Calculations on YRhGa2 (Cmcm) with r2SCAN+rVV10 yield a plasma frequency maximized over polarization directions of 5.22 eV and a plasma frequency spread Δωp (max − min) of 0.82 eV.

Calculations on Pd4Zn3I (I4/mmm) with r2SCAN+rVV10 yield a plasma frequency maximized over polarization directions of 3.93 eV and a plasma frequency spread Δωp (max − min) of 2.36 eV.

Calculations on Li5Pd2 (P4/mbm) with r2SCAN+rVV10 yield a plasma frequency maximized over polarization directions of 7.84 eV and a plasma frequency spread Δωp (max − min) of 4.28 eV.